Computed values

SnGeS2 (space group P2_1/m) was studied in r²SCAN+rVV10 shifted to the HSE06 gap, where its long-wavelength refractive index equals 3.37, its clamped-ion dielectric permittivity ε(∞) equals 11.4, its refractive index at 589 nm equals 4.14, its zero-frequency electronic birefringence Δn(0) equals 0.178, its Δn at 589 nm equals 0.289 and its absorption threshold for vertical transitions at α = 1 μm⁻¹ equals 1.64 eV.
Mn9Te8 (space group P1) was studied in r²SCAN+rVV10 shifted to the HSE06 gap, where its long-wavelength refractive index equals 4.43, its clamped-ion dielectric permittivity ε(∞) equals 19.6, its refractive index at 589 nm equals 3.54, its zero-frequency electronic birefringence Δn(0) equals 1.674, its Δn at 589 nm equals 0.242 and its absorption threshold for vertical transitions at α = 1 μm⁻¹ equals 0.40 eV.